First-principles data

Au$_{4}$BiGe$_{3}$La$_{2}$ (space group No. 115) / DFT-r2SCAN / partial DOS of La 5d states at E$_{F}$ per eV and La atom 0.48 / partial DOS of La 4f states at E$_{F}$ per eV and La atom 0.10 / partial DOS of Au 5d states at E$_{F}$ per eV and Au atom 0.091 / partial DOS of Ge 4s states at E$_{F}$ per eV and Ge atom 0.040 / partial DOS of Ge 4p states at E$_{F}$ per eV and Ge atom 0.37 / partial DOS of Bi 6s states at E$_{F}$ per eV and Bi atom 0.044
Al$_{6}$Ni$_{5}$Pt (space group No. 65) / DFT-r2SCAN / density of states at the Fermi level with spin-orbit coupling 0.38 per eV per atom / atomisation energy per atom including spin-orbit effects 4.85 eV per atom